Pmc21 ScAlN2(110) on Pm-3m NiAl(110)
functional: r²SCAN+rVV10
remark: this method missed its lab check
film's out-of-plane static permittivity: 10.3

monoclinic C9H14O5 (P21, No. 4)
functional: r²SCAN+rVV10
rigidity modulus: 5.7 GPa
Young modulus: 14.7 GPa
Poisson coefficient: 0.29
mass density: 1.45 g/cm³
K: 11.7 GPa
elastic anisotropy index Aᵁ: 0.80

YWN3 (P21/m)
functional: r2SCAN
mean onsite force constant of the yttrium atoms: 193 N/m
mean onsite force constant of the tungsten atoms: 650 N/m
mean onsite force constant of the nitrogen atoms: 280 N/m

monoclinic CsNaZnS2 (C2/c, No. 15), +1.5% strain applied along the [100] axis
functional: r2SCAN
hole eff. mass (directional harmonic avg.): 0.918 m_e
strain energy Es: 0.266 meV/atom
axial stress under uniaxial loading (tensile positive): 0.245 GPa

orthorhombic Mn2Co3Si (Cmmm, No. 65)
functional: r2SCAN
rigidity modulus: 123 GPa
Young modulus: 310 GPa

orthorhombic YLuLa6O2 (Pmma, No. 51), m/n superlattice, m = 2, n = 2
functional: r2SCAN
density of electronic states g(E) within roughly 0.4 eV on either side of the Fermi level: 0.899 states/eV per atom

triclinic Sr4Hf3ZrO12 (P-1, No. 2), neutral Sr vacancy (V_Sr), under Sr-rich conditions, 2i site with fractional coordinates 0.49, 0.97, 0.25
functional: r2SCAN
E_form: 9.8 eV

chalcopyrite cadmium tin diarsenide, (001) surface
functional: r²SCAN+rVV10
specific surface energy: 0.8 J/m2

tetragonal Zr3Ru2Au (P4/mmm, No. 123)
functional: r2SCAN
elastic stiffness constant C11: 280 GPa
elastic stiffness constant C12: 99.5 GPa
elastic stiffness constant C13: 139 GPa
elastic stiffness constant C33: 224 GPa
elastic stiffness constant C44: 54.9 GPa
elastic stiffness constant C66: 47.2 GPa

tetragonal Sc2IrZn (P4/mmm, No. 123)
functional: r2SCAN
g(EF): 0.39 per eV per atom

triclinic K4Pt5I6Cl12 (P-1, No. 2), (100) surface
functional: r2SCAN
remark: perhaps lowered by a distortion
specific surface energy: 0.1 J/m2

tetragonal W2MoCr (P4/mmm, No. 123)
functional: r2SCAN
average Bader volume per W atom: 16.6 Å3
average Bader volume per Mo atom: 14.7 Å3
average Bader volume per Cr atom: 11.1 Å3